Simulation summary

G0W0 from r2SCAN predicts that Ni<sub>3</sub>Ga<sub>3</sub>Al (R3m, No. 160) has an excited-electron lifetime at 2 eV from one-shot GW of 12.3 fs, a hot-electron inelastic mean free path at 2 eV calculated with G0W0 of 9.6 nm, a hot-electron inelastic mean free path at 5 eV calculated with G0W0 of 3.1 nm, a G0W0 hole lifetime at 2 eV of 7.5 fs and an inelastic mean free path (IMFP) of 2 eV holes from G₀W₀ of 1.0 nm.

G0W0 from r2SCAN gives TiWNi<sub>6</sub> (P-6m2, No. 187) an excited-electron lifetime at 2 eV from one-shot GW of 5.2 fs, a hot-electron inelastic mean free path at 2 eV calculated with G0W0 of 1.2 nm, a hot-electron inelastic mean free path at 5 eV calculated with G0W0 of 1.1 nm, a G0W0 hole lifetime at 2 eV of 5.3 fs and an inelastic mean free path (IMFP) of 2 eV holes from G₀W₀ of 0.7 nm.

G0W0 from r2SCAN gives Au<sub>5</sub>InSi (P4/mmm, No. 123) an excited-electron lifetime at 2 eV from one-shot GW of 13.6 fs, a hot-electron inelastic mean free path at 2 eV calculated with G0W0 of 13.3 nm, a hot-electron inelastic mean free path at 5 eV calculated with G0W0 of 2.5 nm, a G0W0 hole lifetime at 2 eV of 13.6 fs and an inelastic mean free path (IMFP) of 2 eV holes from G₀W₀ of 10.7 nm.

G0W0 from r2SCAN gives ZnIn (P63/mmc) an excited-electron lifetime at 2 eV from one-shot GW of 12.0 fs, a hot-electron inelastic mean free path at 2 eV calculated with G0W0 of 16.4 nm, a hot-electron inelastic mean free path at 5 eV calculated with G0W0 of 3.6 nm, a G0W0 hole lifetime at 2 eV of 9.0 fs and an inelastic mean free path (IMFP) of 2 eV holes from G₀W₀ of 10.1 nm.

G0W0 from r2SCAN predicts that Sc2CF (P4/mmm) has an excited-electron lifetime at 2 eV from one-shot GW of 3.0 fs, a hot-electron inelastic mean free path at 2 eV calculated with G0W0 of 1.0 nm, a hot-electron inelastic mean free path at 5 eV calculated with G0W0 of 0.3 nm, a G0W0 hole lifetime at 2 eV of 8.7 fs and an inelastic mean free path (IMFP) of 2 eV holes from G₀W₀ of 3.2 nm.

G0W0 from r2SCAN predicts that MgHf<sub>3</sub>N<sub>4</sub> (Pm-3m, No. 221) has an excited-electron lifetime at 2 eV from one-shot GW of 9.2 fs, a hot-electron inelastic mean free path at 2 eV calculated with G0W0 of 7.1 nm, a hot-electron inelastic mean free path at 5 eV calculated with G0W0 of 1.5 nm, a G0W0 hole lifetime at 2 eV of 6.0 fs and an inelastic mean free path (IMFP) of 2 eV holes from G₀W₀ of 4.9 nm.

G0W0 from r2SCAN gives TiTa<sub>3</sub>N<sub>4</sub> (Pm-3m, No. 221) an excited-electron lifetime at 2 eV from one-shot GW of 3.6 fs, a hot-electron inelastic mean free path at 2 eV calculated with G0W0 of 1.4 nm, a hot-electron inelastic mean free path at 5 eV calculated with G0W0 of 1.0 nm, a G0W0 hole lifetime at 2 eV of 7.5 fs and an inelastic mean free path (IMFP) of 2 eV holes from G₀W₀ of 7.5 nm.

G0W0 from r2SCAN predicts that Cu<sub>2</sub>Ag<sub>2</sub>Sn (P4/m, No. 83) has an excited-electron lifetime at 2 eV from one-shot GW of 14.6 fs, a hot-electron inelastic mean free path at 2 eV calculated with G0W0 of 14.6 nm, a hot-electron inelastic mean free path at 5 eV calculated with G0W0 of 3.3 nm, a G0W0 hole lifetime at 2 eV of 22.6 fs and an inelastic mean free path (IMFP) of 2 eV holes from G₀W₀ of 7.8 nm.